Simulation summary

SiGe7 (P-43m) by r²SCAN -> unit cell volume 180.2 Å³, number of formula units Z 1, volume per atom 22.53 Å³
orthorhombic La3P2S (#71) by OFR2 -> unit cell volume 314.7 Å³, number of atoms in the cell 12, volume per atom 26.23 Å³
orthorhombic PbSiO4 (#31) by PBEsol -> unit cell volume (Z = 2) 129.5 Å³
LiAl2NbO6 (R3) by MACE-MPA-0 (machine-learned potential) -> unit cell volume (hexagonal axes, 30 atoms) 295.9 Å³
tetragonal NiPt5Fe2 (#139) by r²SCAN -> unit cell volume (Z = 2) 226.9 Å³
Fe14CoPb (Cmmm) by PET-OMat-S (machine-learned potential) -> unit cell volume 393.5 Å³, number of formula units Z 2, volume per atom 12.30 Å³
tetragonal AgCuCdSnSe4 (#82) by r2SCAN+rVV10 -> unit cell volume 412.6 Å³, number of formula units Z 2, volume per atom 25.79 Å³
orthorhombic Nd2Ti3O8Br2 (#60) by r2SCAN+rVV10 -> unit cell volume 888.0 Å³, number of atoms in the cell 60, volume per atom 14.80 Å³
monoclinic K3SrF5 (#11) by r²SCAN -> unit cell volume (72 atoms) 1297 Å³, volume per atom 18.02 Å³
NaTa3N4 (P-3m1) by r²SCAN -> unit cell volume 89.28 Å³, number of formula units Z 1
monoclinic NaGaHfTe4 (#8) by r²SCAN -> unit cell volume (14 atoms) 453.2 Å³
tetragonal Cs2Cd2Br5Cl (#139) by LAK -> unit cell volume 683.3 Å³, number of formula units Z 2, volume per atom 34.17 Å³
tetragonal HfCr5Ga2 (#115) by PET-OMat-S (machine-learned potential) -> unit cell volume 108.0 Å³, number of formula units Z 1
Zr3Ti2Bi3 (P63/mcm) by r²SCAN -> unit cell volume (Z = 2) 353.9 Å³, volume per atom 22.12 Å³
cubic MnRhZn2 (#225) by r²SCAN -> unit cell volume 217.8 Å³, number of formula units Z 4
cubic Rb4SiCl3 (#217) by r²SCAN -> unit cell volume 2326 Å³, number of formula units Z 8, volume per atom 36.35 Å³
tetragonal ordered Mg0.5Zn0.5Hf (#99) by r2SCAN+SOC -> unit cell volume (4 atoms) 79.68 Å³
cubic Cs2AgYCl6 (#225) by PET-OMat-S (machine-learned potential) -> unit cell volume (Z = 4) 1277 Å³
tetragonal NbVN2 (#123) by MACE-MPA-0 (machine-learned potential) -> unit cell volume 39.48 Å³, number of formula units Z 1
tetragonal Sc2Si (#129) by BEEF-vdW -> unit cell volume (Z = 2) 121.0 Å³
orthorhombic ordered Cs2AuSb0.5As0.5 (#38) by r2SCAN+rVV10+SOC -> unit cell volume 606.6 Å³, number of atoms in the cell 16
monoclinic CrF2 (#14) by PBE -> unit cell volume 83.64 Å³, number of formula units Z 2
FrBaVSe4 (P21/m) by r2SCAN+rVV10 -> unit cell volume 465.8 Å³, number of atoms in the cell 14
tetragonal BaLiN (#107) by PBEsol -> unit cell volume 112.0 Å³, number of atoms in the cell 6, volume per atom 18.66 Å³
NaZnBiSb (I4/mmm) by HSE06 -> unit cell volume (Z = 4) 452.3 Å³
tetragonal IrCoPb2 (#123) by MACE-MPA-0 (machine-learned potential) -> unit cell volume (4 atoms) 75.60 Å³
chalcopyrite ZnSiAs2 by r²SCAN -> unit cell volume 343.4 Å³, number of atoms in the cell 16
monoclinic SiC (#14) by r²SCAN -> unit cell volume 422.8 Å³, number of formula units Z 20
monoclinic TaAu5 (#12) by PET-OMAD-S (machine-learned potential) -> unit cell volume 204.6 Å³, number of formula units Z 2, volume per atom 17.05 Å³
trigonal Bi2SeS2 (#164) by r²SCAN -> unit cell volume (5 atoms) 142.8 Å³
orthorhombic Ag2ZnSiS2Te2 (#42) by PBEsol -> unit cell volume (32 atoms) 780.1 Å³
NbW2S3Te3 (Cm) by r2SCAN+D3(BJ) -> unit cell volume 407.4 Å³, number of atoms in the cell 18